We ran r2SCAN on the (118) facet of BaPd2SbP (I4/mmm) (Ba-terminated, with Pd beneath) and found that its work function is 3.55 eV.

We ran r²SCAN+rVV10 on Fm-3m MgO(100) on P-62m CaP(10-10) and found that its work of separation per unit area is 0.867 J/m², its closest atomic contact across the interface is 2.41 Å and its interface dipole potential step ΔV is -0.742 eV.

We ran HSE06 + spin-orbit coupling on electrons in V2O5 (Pnma) and found that its absolute Seebeck coefficient S(T = 600 K) at doping level N = 1e+18 cm⁻³ is -771 μV K⁻¹, its absolute Seebeck coefficient S(T = 600 K) at doping level N = 1e+19 cm⁻³ is -573 μV K⁻¹, its absolute Seebeck coefficient S(T = 600 K) at doping level N = 1e+20 cm⁻³ is -375 μV K⁻¹ and its absolute Seebeck coefficient S(T = 600 K) at doping level N = 1e+21 cm⁻³ is -182 μV K⁻¹.

When Sc2GaP (Cmcm) (+1% biaxial strain in the (001) plane, other dimensions held) is calculated with r2SCAN, the wavenumber of the lowest-lying optical phonon at the Brillouin zone centre (negative if imaginary) is 80.96 cm-1.

We ran PBEsol on RuWMoO8 (Cm) (-1.5% biaxial strain in the (100) plane) and found that its density of electronic states g(E) within roughly 0.4 eV on either side of the Fermi level is 0.234 states/eV per atom and its ⟨σ∥⟩ (tension positive) is -7.633 GPa.

When P4/nmm PaAs2(001) on Im-3m W(110) is calculated with r²SCAN+rVV10, the work of separation per unit area is 3.18 J/m², the closest atomic contact across the interface is 2.50 Å and the contact potential difference Φ(PaAs2) − Φ(W) is -0.411 eV.

We ran r2SCAN on Y3MgRh4 (R-3m) and found that its plasma frequency is 5.0 eV, its rms Fermi velocity √⟨v_F²⟩ is 0.73 ×10⁶ m/s, its Fermi-level density of states g(EF) summed over spin is 0.34 per eV per atom, its electron-phonon coupling strength is 0.14, its transport electron-phonon coupling constant is 0.13 and its λtr-weighted median phonon energy is 14 meV.

When SrAg2SiS4 (I222) is calculated with r2SCAN (remark: signs depend on the cell's orientation), the r52 is -2.75 pm/V, the r41 is -1.73 pm/V and the r63 is -1.47 pm/V.

When Sr3Cu4Zn2 (C2/m) is calculated with r2SCAN, the C46 is 5.9 GPa.

When zinc-blende InSb (F-43m) is calculated with PBE0, the θD is 211 K. When it is measured, the Debye temperature is 202 K.

We ran r2SCAN on Co5Al3 (P3m1) and found that its density of electronic states g(E) within roughly 0.2 eV on either side of the Fermi level is 0.603 states/eV per atom, its spin polarization near EF is -55.51 % and its maximum site-projected spin moment is 2.025 Bohr magnetons.

We ran r2SCAN on Sc5VN6 (C2/m) and found that its largest spin magnetic moment in an atom-centered sphere is 1.27 Bohr magnetons.

When Ba5Ti2N6 (P-1) is calculated with r²SCAN + spin-orbit coupling, the VB spin splitting is 0.00 meV, the α (VB spin splitting) is 0.00 eV Å, the SOC-induced conduction-band spin splitting is 0.00 meV and the linear spin-splitting coefficient of the conduction band is 0.00 eV Å.

When Hf2Pd4Cu3 (C2/m) is calculated with r2SCAN, the ρ × λ (worst axis) is 23.7 ×10⁻¹⁶ Ω m².

We ran r2SCAN on Be2PN3 (Cmc21) (at 600 K) and found that its lattice contribution to the thermal conductivity parallel to a is 35 W m-1 K-1, its κL,b is 40 W m-1 K-1 and its lattice thermal conductivity along the c axis is 50 W m-1 K-1.

We ran r2SCAN on ordered CaGe0.5Si0.5 (Amm2) and found that its density of electronic states g(E) within roughly 0.2 eV on either side of the Fermi level is 0.376 states/eV per atom, its average vF is 3.712 10⁵ m/s, its direction-averaged Drude plasma frequency is 2.760 eV and its directionally averaged resistivity–mean free path product is 31.72 10⁻¹⁶ Ω m².